vdW-DF-cx predicts that rhombohedral S has a volume of the unit cell (hexagonal axes) of 397.3 Å³, a number of atoms in the cell of 18 and a volume per atom of 22.07 Å³.

vdW-DF2 gives Sc₄CoCu₃ (P4/mmm) a volume of the unit cell of 141.3 Å³ and a number of atoms in the cell of 8.

PET-OMat-S (machine-learned potential) predicts that Rh₄AuCd₃ (P4/mmm) has a volume of the unit cell of 133.6 Å³, a number of atoms in the cell of 8 and a volume per atom of 16.70 Å³.

r2SCAN+SOC gives TiIr₂In (I4/mmm) a volume of the unit cell (Z = 2) of 125.5 Å³.

vdW-DF-C09 gives Pb4SSe2Te (R3m) a volume of the unit cell (hexagonal axes) of 709.3 Å³ and a number of formula units Z of 3.

PET-OMat-S (machine-learned potential) gives Fe2RuNi (P4/mmm) (remark: not the ground state) a volume of the unit cell of 98.36 Å³ and a number of atoms in the cell of 8.

PET-OMat-S (machine-learned potential) gives RePd₉ (P6̄m2) a volume of the unit cell of 152.8 Å³ and a number of formula units Z of 1.

EAM (force field) predicts that TaW (Cmmm) has a volume of the unit cell of 67.06 Å³ and a number of formula units Z of 2.

r2SCAN+rVV10 predicts that Y₈C₃I₉ (C2/m) has a volume of the unit cell (Z = 4) of 2298 Å³ and a volume per atom of 28.72 Å³.

LDA predicts that CaBiSbO₆ (P312) has a volume of the unit cell (Z = 1) of 124.6 Å³.

r²SCAN gives ZrCo5Ga7 (Imm2) a volume of the unit cell of 352.6 Å³, a number of atoms in the cell of 26 and a volume per atom of 13.56 Å³.

optB88-vdW predicts that InGa2PAs2 (P3m1) has a volume of the unit cell (6 atoms) of 147.5 Å³.

HSE predicts that LiGeBO₄ (I4̄) has a volume of the unit cell of 140.0 Å³ and a number of formula units Z of 2.

LDA predicts that wurtzite LiF (P6₃mc) has a volume of the unit cell of 36.90 Å³, a number of atoms in the cell of 4 and a volume per atom of 9.224 Å³.

GGA-PBE gives Zr₄CdSnC₂ (P6̄m2) a volume of the unit cell of 146.8 Å³ and a number of formula units Z of 1.

GGA-PBEsol gives In₂GaP₃ (Immm) a volume of the unit cell of 228.9 Å³ and a number of formula units Z of 2.

r²SCAN gives β-LiAl (Fd3̄m) a volume of the unit cell of 255.4 Å³ and a number of atoms in the cell of 16.

rev-vdW-DF2 predicts that kesterite Cu₂ZnSnS₄ has a volume of the unit cell (Z = 2) of 321.4 Å³.

r2SCAN+rVV10 predicts that Al₄Sb₂Te₂Se (Cc) has a volume of the unit cell of 1073 Å³ and a number of atoms in the cell of 36.

r²SCAN gives Mg₂Ag₄In (P1) a volume of the unit cell of 274.0 Å³ and a number of formula units Z of 2.

vdW-DF2 predicts that PbSe3 (P21/m) has a volume of the unit cell (Z = 2) of 275.7 Å³ and a volume per atom of 34.46 Å³.

PET-OMat-S (machine-learned potential) gives FeGa₂Al₆ (P6̄2m) a volume of the unit cell of 143.5 Å³ and a number of formula units Z of 1.

r²SCAN gives CaIn (Pm3̄m) a volume of the unit cell of 56.58 Å³ and a number of atoms in the cell of 2.

r²SCAN gives ThMgC (P4/nmm) a volume of the unit cell of 122.3 Å³ and a number of formula units Z of 2.

r2SCAN+rVV10 predicts that LiCuF₆ (R3̄) has a volume of the unit cell (hexagonal axes, 24 atoms) of 251.5 Å³.

PET-OMat-S (machine-learned potential) predicts that 3R-CuAlO₂ has a volume of the unit cell (hexagonal axes) of 122.4 Å³ and a number of atoms in the cell of 12.

r2SCAN+rVV10 gives KNaTeO₃ (R3) a volume of the unit cell (hexagonal axes, 18 atoms) of 309.1 Å³ and a volume per atom of 17.17 Å³.

GGA-PBEsol predicts that LiRuPb₂ (Fm3̄m) has a volume of the unit cell (16 atoms) of 299.8 Å³ and a volume per atom of 18.74 Å³.

GFN1-xTB (tight binding) predicts that GaO (Imm2) has a volume of the unit cell of 132.9 Å³ and a number of atoms in the cell of 8.

r²SCAN predicts that CdIn₄Sn₄ (Cm) has a volume of the unit cell of 477.3 Å³ and a number of atoms in the cell of 18.

r²SCAN predicts that Co3Ge2 (C2/m) has a volume of the unit cell (Z = 2) of 126.6 Å³.

GGA-PBE predicts that Nb6V4Pt5 (P42/mnm) has a volume of the unit cell of 484.2 Å³ and a number of formula units Z of 2.